Calculated properties

Co-Pt-Cu compound Co2PtCu3 (Amm2, no. 38) / r²SCAN (remark: another spin order may be lower) / total magnetic moment: 4.00 μB per formula unit
Fe-Co-Ni compound FeCoNi (P3m1, no. 156) / GGA-PBEsol (remark: another spin order may be lower) / total magnetic moment: 4.65 μB per formula unit